DFT results

Zr4CuAl (space group P4/mcc); r²SCAN; average Zr Bader charge: 0.66 e; average Cu Bader charge: -1.37 e; average Al Bader charge: -1.24 e
barium molybdenum nitride (Ba₃MoN₃) (space group P6₃/m, no. 176); r2SCAN+rVV10; average Ba Bader charge: 1.24 e; average Mo Bader charge: 1.22 e; average N Bader charge: -1.58 e
Cu₁₁Ga₉ intermetallic (space group P2/m, no. 10); r²SCAN; average Cu Bader charge: -0.19 e; average Ga Bader charge: 0.23 e
uranium ruthenium hydride (URuH₅) (space group Immm, no. 71); r²SCAN; average U Bader charge: 1.98 e; average Ru Bader charge: 0.07 e; average H Bader charge: -0.41 e
Mg₂AgZn₁₆ intermetallic (space group R3m, no. 160); r²SCAN; average Mg Bader charge: 1.60 e; average Ag Bader charge: -0.43 e; average Zn Bader charge: -0.17 e
HoMgIn (space group P-62m); r²SCAN; average Ho Bader charge: 1.38 e; average Mg Bader charge: 1.37 e; average In Bader charge: -2.75 e
Sc₆PtP₂Se₃ (space group C2/m, no. 12); r²SCAN; average Sc Bader charge: 1.67 e; average Pt Bader charge: -2.00 e; average P Bader charge: -1.88 e; average Se Bader charge: -1.42 e
barium copper rhodium fluoride (BaCu₂RhF₈) (space group C2/m, no. 12); r2SCAN+U; average Ba Bader charge: 1.76 e; average Cu Bader charge: 1.10 e; average Rh Bader charge: 1.64 e; average F Bader charge: -0.70 e
cesium gold sulfide (Cs₃AuS₂) (space group R3̄c, no. 167); r2SCAN+rVV10; average Cs Bader charge: 0.78 e; average Au Bader charge: -0.17 e; average S Bader charge: -1.09 e
C₈H₁₂N₆NiO₆ (space group P2₁/c, no. 14); r2SCAN+rVV10; average Ni Bader charge: 1.35 e; average C Bader charge: 1.05 e; average O Bader charge: -1.26 e; average N Bader charge: -0.98 e; average H Bader charge: 0.31 e
rubidium vanadium bromide (RbVBr₃) (space group P3̄c1, no. 165); r2SCAN+U+rVV10; average Rb Bader charge: 0.88 e; average V Bader charge: 1.33 e; average Br Bader charge: -0.73 e
Hf3Ni4As4 (space group Pm); r²SCAN; average Hf Bader charge: 1.65 e; average Ni Bader charge: -0.22 e; average As Bader charge: -1.02 e